Sr<sub>3</sub>LaSbTe<sub>3</sub> (space group P4/mmm, tetragonal) by r2SCAN+rVV10 with independent particles and HSE06's gap, at long wavelengths -> long-wave birefringence by independent particles 0.380, long-wave refractive index by independent particles 2.92
hexagonal Laves phase MgIr<sub>2</sub> by a learned potential, quasi-harmonic to first order, on a structure that the potential relaxed and DFT didn't -> mean linear thermal expansion at 300 K by a learned potential 7.3 10⁻⁶/K, mean linear thermal expansion from 300 to 1000 K by a learned potential 7.6 10⁻⁶/K, mean Grüneisen parameter at 300 K by a learned potential 1.89, thermal pressure coefficient at 300 K by a learned potential 4.62 MPa/K, thermal expansion along a at 300 K by a learned potential 7.5 10⁻⁶/K, thermal expansion along b at 300 K by a learned potential 7.5 10⁻⁶/K